Simulation summary

With r²SCAN+rVV10, we obtain for N36B35Si29 glass (mass density 2.561 g cm⁻³) (remark: a learned potential made the glass; this method failed its lab check; its conductivities tend to be low) a 100 K thermal conductivity by the Allen-Feldman (AF) method of 0.427 W/m-K, a 150 K thermal conductivity by the Allen-Feldman (AF) method of 0.667 W/m-K, a 200 K thermal conductivity by the Allen-Feldman (AF) method of 0.856 W/m-K, a 250 K thermal conductivity by the Allen-Feldman (AF) method of 1.00 W/m-K, a 400 K thermal conductivity by the Allen-Feldman (AF) method of 1.26 W/m-K and a 500 K thermal conductivity by the Allen-Feldman (AF) method of 1.36 W/m-K. With r²SCAN+rVV10, we obtain for Si0.64Al0.36O0.693N0.751 glass (remark: a learned potential made the glass; this method failed its lab check; its conductivities tend to be low) a 600 K thermal conductivity by the Allen-Feldman (AF) method of 1.58 W/m-K. With r²SCAN+rVV10, we obtain for 57SnO2-43ZnO glass (mol%) (remark: a learned potential made the glass; this method failed its lab check; its conductivities tend to be low) a 100 K thermal conductivity by the Allen-Feldman (AF) method of 0.460 W/m-K, a 150 K thermal conductivity by the Allen-Feldman (AF) method of 0.609 W/m-K, a 200 K thermal conductivity by the Allen-Feldman (AF) method of 0.711 W/m-K, a 250 K thermal conductivity by the Allen-Feldman (AF) method of 0.781 W/m-K, a 400 K thermal conductivity by the Allen-Feldman (AF) method of 0.891 W/m-K and a 500 K thermal conductivity by the Allen-Feldman (AF) method of 0.924 W/m-K. With r²SCAN+rVV10, we obtain for Si23Ag20S57 glass (remark: a learned potential made the glass; this method failed its lab check; its conductivities tend to be low) a 100 K thermal conductivity by the Allen-Feldman (AF) method of 0.191 W/m-K, a 150 K thermal conductivity by the Allen-Feldman (AF) method of 0.222 W/m-K, a 200 K thermal conductivity by the Allen-Feldman (AF) method of 0.239 W/m-K, a 250 K thermal conductivity by the Allen-Feldman (AF) method of 0.249 W/m-K, a 400 K thermal conductivity by the Allen-Feldman (AF) method of 0.263 W/m-K and a 500 K thermal conductivity by the Allen-Feldman (AF) method of 0.267 W/m-K.